DFT results

Q: What does HSE give for Te 3d5/2 core-level photoemission in tetradymite-type Bi2Se2Te?
A: The binding energy relative to the valence band maximum is 568.64 eV.

Q: What does r²SCAN give for Si 2p core-level photoemission in stannite-type Cu2SiTe4Zn (reference: silicon, in space group 227)?
A: The binding energy relative to the valence band maximum is 100.59 eV, the core-level binding energy shift is 1.80 eV, the initial-state contribution to the core-level shift is 2.06 eV and the final-state contribution to the core-level shift is -0.26 eV.

Q: What does r²SCAN+U give for W 4f7/2 core-level photoemission in AlO4W (#12)?
A: The binding energy relative to the valence band maximum is 33.69 eV.

Q: What does r²SCAN give for the Y 3d core level of YVO3 (Pnma) (reference: yttrium, in space group 194)?
A: The binding energy relative to the valence band maximum is 157.45 eV, the core-level binding energy shift is 1.65 eV, the initial-state contribution to the core-level shift is -0.33 eV and the final-state contribution to the core-level shift is 1.98 eV.

Q: What does HSE give for the W 4f7/2 core level of Al2WO6 (P42/mnm)?
A: The binding energy relative to the valence band maximum is 33.46 eV.

Task: estimate the r²SCAN result for Zr 3d core-level photoemission in Ba2O6TiZr (#225) (reference: zirconium, in space group 194).
Answer: binding energy relative to the valence band maximum 179.21 eV, core-level binding energy shift 0.41 eV, initial-state contribution to the core-level shift -1.56 eV and final-state contribution to the core-level shift 1.97 eV

Q: What does HSE give for P 2p3/2 core-level photoemission in O9P2VZn2 (#108)?
A: The binding energy relative to the valence band maximum is 131.08 eV.

Q: What does HSE give for Sn 3d5/2 core-level photoemission in CO4Sn2 (#19)?
A: The binding energy relative to the valence band maximum is 482.41 eV.

Q: What does r²SCAN give for the S 2p core level of rock-salt CaS (Fm-3m) (reference: 2H-TaS2, in space group 194)?
A: The binding energy relative to the valence band maximum is 159.94 eV, the core-level binding energy shift is -0.87 eV, the initial-state contribution to the core-level shift is -1.90 eV and the final-state contribution to the core-level shift is 1.03 eV.

Task: estimate the r²SCAN result for the In 3d core level of MgInMoO4 (Imma) (reference: indium, in space group 139).
Answer: binding energy relative to the valence band maximum 444.60 eV, core-level binding energy shift 0.70 eV and initial-state contribution to the core-level shift -0.94 eV

Task: estimate the HSE result for Sn 3d5/2 core-level photoemission in pyrochlore bismuth tin oxide (#227).
Answer: binding energy relative to the valence band maximum 481.05 eV

Task: estimate the r²SCAN result for Rb 3d core-level photoemission in rubidium hexafluorozirconate (#164) (reference: rubidium, in space group 229).
Answer: binding energy relative to the valence band maximum 106.50 eV, core-level binding energy shift -5.50 eV, initial-state contribution to the core-level shift -7.45 eV and final-state contribution to the core-level shift 1.95 eV

Q: What does r²SCAN give for Sr 3d core-level photoemission in cubic strontium titanium trioxide (reference: strontium, in space group 225)?
A: The binding energy relative to the valence band maximum is 131.43 eV, the core-level binding energy shift is -2.77 eV, the initial-state contribution to the core-level shift is -4.30 eV and the final-state contribution to the core-level shift is 1.53 eV.

Q: What does HSE give for Tl 4f7/2 core-level photoemission in Br7ThTl3 (#8)?
A: The binding energy relative to the valence band maximum is 115.73 eV.

Task: estimate the r²SCAN result for P 2p core-level photoemission in luzonite-type Ga3InP4 (reference: CoP, in space group 62).
Answer: binding energy relative to the valence band maximum 127.87 eV, core-level binding energy shift -1.63 eV, initial-state contribution to the core-level shift -2.05 eV and final-state contribution to the core-level shift 0.42 eV

Q: What does HSE give for O 1s core-level photoemission in CeHf3O8 (#1)?
A: The binding energy relative to the valence band maximum is 526.39 eV.